First-principles data

FeCoAu2 [P4mm] was studied in r²SCAN, where its cell volume V equals 811.4 Å³ and its number of formula units Z equals 14.
MoMnAs [P42/mmc] was studied in r²SCAN+rVV10, where its unit-cell volume (6 atoms) equals 89.37 Å³.
Within GGA-PBE, Ni2Si5 [P4/mmm] is found to have a cell volume V of 194.1 Å³, a number of formula units Z of 2 and a volume per atom of 13.87 Å³.
WZnGa$_2$ [I$\bar{4}$m2] was studied in GGA-PBEsol, where its cell volume equals 115.8 Å³ and its number of atoms in the cell equals 8.
Within GGA-PBEsol, Nb$_2$TiVSe$_8$ [C2/m] is found to have a cell volume V of 489.6 Å³ and a number of atoms in the cell of 24.
Within GGA-PBEsol, ordered Ge$_{0.5}$Sn$_{0.5}$ [P$\bar{6}$m2] is found to have a volume of the unit cell (4 atoms) of 113.9 Å³.
Within r²SCAN, beryllium phosphide (Be$_3$P$_2$) [P4$_2$/nmc] is found to have a unit cell volume (40 atoms) of 528.4 Å³.
Within SG4, Zn$_2$Sn$_2$Bi$_3$As [C2] is found to have a unit cell volume (Z = 2) of 502.3 Å³.
ScZr$_2$Ir$_3$SnTe$_2$ [Cm] was studied in r²SCAN+rVV10, where its unit-cell volume equals 378.4 Å³ and its number of formula units Z equals 2.
Au$_2$PdCuIn$_2$ [P$\bar{4}$m2] was studied in HSE06, where its unit cell volume (6 atoms) equals 121.8 Å³.
MoCu$_2$ [P6/mmm] was studied in rSCAN, where its unit cell volume (Z = 1) equals 38.40 Å³ and its volume per atom equals 12.80 Å³.
Within r²SCAN, Sr$_2$CaPdPt$_8$ [R$\bar{3}$m] is found to have a unit cell volume (hexagonal axes) of 685.4 Å³ and a number of formula units Z of 3.
Within PET-OMAD-S (machine-learned potential), KTlO$_2$ [R$\bar{3}$m] is found to have a unit-cell volume (hexagonal axes) of 186.9 Å³ and a number of formula units Z of 3.
barium fluoride (BaF$_2$) [P$\bar{6}$2m] was studied in PET-OMAD-S (machine-learned potential), where its cell volume V equals 156.8 Å³ and its number of formula units Z equals 3.
Within LDA, tungsten diarsenide (WAs$_2$) [P$\bar{6}$m2] is found to have a unit cell volume (3 atoms) of 55.12 Å³.
Ga$_4$PAs$_3$ [P$\bar{4}$3m] was studied in GGA-PBEsol, where its unit cell volume equals 175.9 Å³ and its number of formula units Z equals 1.